[r2SCAN + SOC] germanium selenide [R-3m] (remark: The undoped crystal's own electrons and holes change the coefficient by 10 μV/K or more up to 10¹⁹ per cm³ at 300 K, up to 10²⁰ at 600 K and up to 10²⁰ at 900 K, and the second set's often at heavier doping and lower temperature too. Those values, of which some even have their sign reversed, hang on the gap, and on giving electrons and holes the same relaxation time. r2SCAN usually makes a gap too narrow. HSE06 gives these bands a gap of 0.19 eV): undoped Seebeck coefficient (300 K) = -104 μV/K, undoped Seebeck coefficient (600 K) = -89 μV/K, undoped Seebeck coefficient (900 K) = -81 μV/K
[DFT-r2SCAN] AlCo₃ [Pmmn]: net magnetic moment = 1.17 μB/atom